cubic Al4 Cd1 Ir4 Mg3 Rh4 in P4̄3m by PBEsol → volume 14.0 Å³ per atom
Mg2SnGeO6 in C2/m by PBEsol → volume 10.1 Å³ per atom
orthorhombic Pb1 Se3 in Pnma by r²SCAN+rVV10 → volume 28.5 Å³ per atom
orthorhombic Al3 La2 Zn1 in Fmmm by r2SCAN → volume 24.4 Å³ per atom
orthorhombic Cl1 Cr1 O4 Sr2 in Pbcm by r²SCAN+U → volume 17.4 Å³ per atom
monoclinic Al1 Se3 Y1 in Pm by r²SCAN+rVV10 → volume 27.7 Å³ per atom
orthorhombic Cs1 Cu1 Np1 Se3 in Cmcm by r²SCAN+rVV10 → volume 28.8 Å³ per atom
monoclinic Cu7 Pt5 in Cm by r2SCAN → volume 13.2 Å³ per atom
orthorhombic Al1 Ga1 N2 in Pmn2₁ by r2SCAN → volume 10.9 Å³ per atom
TaV2O6 in Amm2 by r²SCAN+U → volume 10.7 Å³ per atom
monoclinic Hg1 Lu2 O6 Si1 in P2₁/c by r²SCAN+rVV10 → volume 12.8 Å³ per atom
hexagonal Au5 Y1 in P6̄2m by PET-OMat-S (machine-learned potential) → volume 19.5 Å³ per atom